Computed values

According to r2SCAN meta-GGA, K2BaSb2O7 (#139) has an E_hull of 44 meV/atom, a cohesive energy per atom of 4.37 eV/atom, a D_calc of 5.38 g/cm3 and a ΔEf with SOC of -1.967 eV/atom.
At the r2SCAN+rVV10 level, TlAtBr2 (#166) shows an E_hull of 86 meV/atom, a D_calc of 5.29 g/cm3 and a ΔEf with SOC of -0.460 eV/atom.
At the r2SCAN+rVV10 level, C10H22O2Sn (P-1) shows an E_hull of 85 meV/atom, a cohesive energy per atom of 4.22 eV/atom, a D_calc of 1.65 g/cm3 and a ΔEf with SOC of -0.284 eV/atom.
According to r2SCAN+rVV10, FrLiMgS2 (#119) has an E_hull of 0.0 meV/atom, a D_calc of 4.22 g/cm3 and a ΔEf with SOC of -1.592 eV/atom.
At the r2SCAN+rVV10 level, KAg3HfS4 (#215) shows an E_hull of 70 meV/atom, a cohesive energy per atom of 4.15 eV/atom, a D_calc of 4.63 g/cm3 and a ΔEf with SOC of -0.881 eV/atom.
At the r2SCAN+rVV10 level, NiS6Br2 (#2) shows an E_hull of 97 meV/atom, a cohesive energy per atom of 3.06 eV/atom and a D_calc of 3.35 g/cm3.
At the r2SCAN meta-GGA level, Ag3ClF4 (Cc) shows an E_hull of 16 meV/atom, a cohesive energy per atom of 2.82 eV/atom and a D_calc of 5.35 g/cm3.
At the r2SCAN+rVV10 level, C11H12O2S2 (#4) shows an E_hull of 233 meV/atom, a cohesive energy per atom of 4.72 eV/atom and a D_calc of 1.50 g/cm3.
At the r2SCAN meta-GGA level, LiTlPtO4 (#74) shows an E_hull of 71 meV/atom, a cohesive energy per atom of 4.00 eV/atom, a D_calc of 8.25 g/cm3 and a ΔEf with SOC of -1.044 eV/atom.
At the r2SCAN+U level, Rb3CePu2O9 (#8) shows an E_hull of 58 meV/atom and a D_calc of 6.85 g/cm3.
At the r2SCAN meta-GGA level, KNaAmNbO5 (#129) shows an E_hull of 0.0 meV/atom, a cohesive energy per atom of 5.54 eV/atom, a D_calc of 5.92 g/cm3 and a ΔEf with SOC of -2.794 eV/atom.
At the r2SCAN meta-GGA level, SrCa2S3 (#164) shows an E_hull of 12 meV/atom, a cohesive energy per atom of 4.92 eV/atom and a D_calc of 2.98 g/cm3.